Calculated properties

hexagonal B1 Ba1 F1 O3 Zn1 in P-6, hexagonal, substitutional K impurity at the Ba site | r2SCAN with HSE06 band edges (remark: further charges may be stable) | emission FWHM at 300 K for electron capture in charge state 0 0.73 eV
Y3ScTe6 in R-3 | DFT-HSE06 | calculated energy gap 2.09 eV
tetragonal Ba1 In2 Te4(100) surface in I422, tetragonal, 16.9 Å thick film | DFT-HSE06 | E_vac − E_CBM 4.02 eV
monoclinic dialuminum tritelluride in Cc, monoclinic | r2SCAN+rVV10 shifted to the HSE06 gap | calculated excess of the optical onset over the energy gap 0.39 eV | energy at which direct absorption first reaches 10 per micrometre 2.95 eV | linear absorption coefficient (direct transitions, 589 nm) 0.00 per μm | theoretical maximum power conversion efficiency of a 0.5 μm thick solar cell from direct absorption 10.0 %